r²SCAN+rVV10 run on C6H14N4 [C2/c] finished: ratio of bulk to shear moduli (K/G) = 2.87, longitudinal wave speed cL = 3.79 km/s, shear-wave speed cs = 1.85 km/s, Debye sound velocity vD = 2.08 km/s, Debye temperature TD = 308 K, minimum lattice thermal conductivity κ_min = 1.0 W m-1 K-1